Compound & Symmetry & Functional & Remark & Magnetic moment [μB per formula unit] \\
\hline
cesium bismuth vanadium chloride (Cs$_4$BiVCl$_{12}$) & R$\bar{3}$m & r2SCAN meta-GGA & another spin order may be lower & 0.60 \\